First-principles data

r2SCAN+rVV10 run on Tl3Y3HfS8 in R-3m finished: Hf quadrupolar coupling magnitude = 66.1 MHz, highest nuclear quadrupole resonance frequency of hafnium = 14.2 MHz
r2SCAN+rVV10 with HSE06 band edges run on GeSb2Te4 in R3m, Sn on Sb's site, site 3a at 0 0 0.48, in the growth that favours it most (remark: Its formation energy is below zero at every Fermi level, so either the crystal takes up this defect in bulk, or a competing phase that would limit it isn't listed) finished: defect formation energy at the valence band maximum (q = 0) = -0.12 eV, defect formation energy at the valence band maximum (q = -1) = -0.12 eV